Interstitial Si in Ga2SiSe (I-42d) was studied in r²SCAN with HSE06 band edges, where its ZPL energy for electron capture by the +1 charge state equals 1.03 eV, its lattice relaxation energy for electron capture by the +1 charge state equals 0.11 eV, its emission maximum assuming radiative electron capture by a center of charge +1 equals 0.92 eV and its emission bandwidth at 300 K for electron capture by a center of charge +1 equals 0.18 eV.
Within r²SCAN with HSE06 band edges, interstitial Sr in Sr3W2O9 (C2/c) (remark: further charges may be stable) is found to have an E_ZPL (hole capture, initial charge +1) of 3.61 eV, a lattice reorganization energy λ (h⁺ capture, initial q = +1) of 0.78 eV, a mean phonon energy ħω for hole capture at q = +1 of 78 meV, a classical hole capture barrier (q = +1) of 2.54 eV, a vertical emission energy for radiative hole capture by the +1 state of 2.83 eV and a FWHM at 300 K of the luminescence from hole capture by a centre of charge +1 of 0.61 eV.
Within DD-RSH-CAM, interstitial Mo in ZnTe (F-43m) is found to have an E_ZPL (hole capture, initial charge 0) of 1.72 eV, a lattice reorganization energy λ (h⁺ capture, initial q = 0) of 0.22 eV, a mean phonon energy ħω for hole capture at q = 0 of 19 meV, a lower bound to the Huang-Rhys S factor for hole capture at a centre in charge state 0 of 11.6, a classical hole capture barrier (q = 0) of 2.53 eV and a vertical emission energy for radiative hole capture by the 0 state of 1.50 eV.
The hydrogen interstitial (H_i) in scheelite WCaO4 was studied in r²SCAN with HSE06 band edges (remark: further charges may be stable), where its E_ZPL (hole capture, initial charge -1) equals 4.11 eV, its lattice reorganization energy λ (h⁺ capture, initial q = -1) equals 2.57 eV, its vertical emission energy for radiative hole capture by the -1 state equals 1.54 eV and its FWHM at 300 K of the luminescence from hole capture by a centre of charge -1 equals 0.95 eV.
Oxygen-site chlorine (Cl_O) in Mg2SeO3F2 (Pnma) (crystallographic site 4c, frac. coords. [0.16, 0.25, 0.1]) was studied in r²SCAN with HSE06 band edges, where its ZPL energy for electron capture by the +1 charge state equals 3.74 eV, its lattice relaxation energy for electron capture by the +1 charge state equals 1.94 eV, its mean phonon energy of the q → q − 1 electron-capture transition with q = +1 equals 53 meV, its lower-bound estimate of the Huang–Rhys parameter S for electron trapping in charge state +1 equals 36.9, its classical energy barrier to non-radiative electron capture by the defect in charge state +1 equals 0.42 eV and its emission maximum assuming radiative electron capture by a center of charge +1 equals 1.80 eV.
O vacancy in Sr2TiO(PO4)2 (Cc) (site 4a at 0.0 0.21 0.0) was studied in r²SCAN with HSE06 band edges (remark: further charges may be stable), where its E_ZPL (hole capture, initial charge +1) equals 3.33 eV, its lattice reorganization energy λ (h⁺ capture, initial q = +1) equals 1.07 eV, its mean phonon energy ħω for hole capture at q = +1 equals 92 meV, its lower bound to the Huang-Rhys S factor for hole capture at a centre in charge state +1 equals 11.6, its classical hole capture barrier (q = +1) equals 1.19 eV and its vertical emission energy for radiative hole capture by the +1 state equals 2.26 eV.
S vacancy in MgSc2S4 (Fd-3m) was studied in r²SCAN with HSE06 band edges (remark: further charges may be stable), where its E_ZPL (hole capture, initial charge 0) equals 2.26 eV, its lattice reorganization energy λ (h⁺ capture, initial q = 0) equals 0.78 eV, its mean phonon energy ħω for hole capture at q = 0 equals 28 meV, its lower bound to the Huang-Rhys S factor for hole capture at a centre in charge state 0 equals 27.6, its classical hole capture barrier (q = 0) equals 0.71 eV and its vertical emission energy for radiative hole capture by the 0 state equals 1.49 eV.
Sodium-site magnesium (Mg_Na) in Na2Sb4O7 (C2/c) was studied in r²SCAN with HSE06 band edges, where its E_ZPL (hole capture, initial charge 0) equals 2.86 eV, its lattice reorganization energy λ (h⁺ capture, initial q = 0) equals 1.63 eV, its mean phonon energy ħω for hole capture at q = 0 equals 37 meV, its lower bound to the Huang-Rhys S factor for hole capture at a centre in charge state 0 equals 43.8, its classical hole capture barrier (q = 0) equals 0.23 eV and its vertical emission energy for radiative hole capture by the 0 state equals 1.22 eV.
Within r²SCAN+rVV10 with HSE06 band edges, the sulfur vacancy (V_S) in Sb2SeS2 (Pnma) (crystallographic site 4c, frac. coords. [0.36, 0.25, 0.77]) (remark: By its imaginary polar vibration the perfect crystal would distort at 0 K, and these numbers are for the undistorted form) is found to have a ZPL energy for electron capture by the +2 charge state of 0.45 eV, a lattice relaxation energy for electron capture by the +2 charge state of 0.61 eV, a mean phonon energy of the q → q − 1 electron-capture transition with q = +2 of 9 meV, a lower-bound estimate of the Huang–Rhys parameter S for electron trapping in charge state +2 of 65.6 and a classical energy barrier to non-radiative electron capture by the defect in charge state +2 of 0.01 eV.
Within r²SCAN with HSE06 band edges, germanium-site antimony (Sb_Ge) in GaAgGeS4 (I-4) is found to have an E_ZPL (hole capture, initial charge -1) of 1.65 eV, a lattice reorganization energy λ (h⁺ capture, initial q = -1) of 0.47 eV, a mean phonon energy ħω for hole capture at q = -1 of 26 meV, a lower bound to the Huang-Rhys S factor for hole capture at a centre in charge state -1 of 18.5, a classical hole capture barrier (q = -1) of 0.73 eV and a vertical emission energy for radiative hole capture by the -1 state of 1.18 eV.
Antimony-site oxygen (O_Sb) in IrSb2 (P21/c) (reduced coordinates (0.16, 0.64, 0.32), position 4e) was studied in r²SCAN with HSE06 band edges, where its E_ZPL (hole capture, initial charge 0) equals 0.47 eV, its lattice reorganization energy λ (h⁺ capture, initial q = 0) equals 0.09 eV, its vertical emission energy for radiative hole capture by the 0 state equals 0.38 eV and its FWHM at 300 K of the luminescence from hole capture by a centre of charge 0 equals 0.16 eV.
Within r²SCAN+rVV10 with HSE06 band edges, a tellurium-on-bismuth antisite (Te_Bi) in tetradymite-type Bi2TeSe2 is found to have a ZPL energy for electron capture by the 0 charge state of 0.62 eV, a lattice relaxation energy for electron capture by the 0 charge state of 0.57 eV, a mean phonon energy of the q → q − 1 electron-capture transition with q = 0 of 9 meV, a lower-bound estimate of the Huang–Rhys parameter S for electron trapping in charge state 0 of 62.4 and a classical energy barrier to non-radiative electron capture by the defect in charge state 0 of 0.00 eV.